{"compound": "ordered PbSe0.5S0.25Te0.25", "space_group": "Cm", "method": "PET-MAD-S 1.6 (machine-learned potential)", "transverse speed of sound in a polycrystal [km/s]": 1.676, "elastic Debye temperature [K]": 178.8}
{"compound": "melt-quenched amorphous germanium titanium oxide (Ge0.56Ti0.44O2)", "method": "r2SCAN+rVV10", "remark": "a learned potential made the glass", "density [g/cm³]": 3.822, "Young's modulus [GPa]": 69.143, "mean coordination of the cations": 4.588, "mean bond length [Å]": 1.820, "formation energy [eV/atom]": -2.391}